Compound; Symmetry; Method; Absorption of a small sphere in water (400 to 700 nm) [μm²/μm³]; Absorption of a small sphere in water (700 to 1350 nm) [μm²/μm³]
CrRuIr2; P4/mmm; r²SCAN; 6.7; 3.3
Sr4MgNb3O12; Im-3m; r²SCAN; 0.64; 2.6
EuYRh2B2N2; P4mm; r²SCAN; 21; 8.0
Ta3SiC; Cmcm; r²SCAN; 13; 4.3
Sc6Sb5Se; C2/m; r²SCAN; 13; 5.3
Zn3GaO4; I-42m; r²SCAN; 3.3; 56
PdAg2Au6; C2/m; r²SCAN; 27; 4.1
ErNi4As2; P42/mnm; r²SCAN; 21; 6.6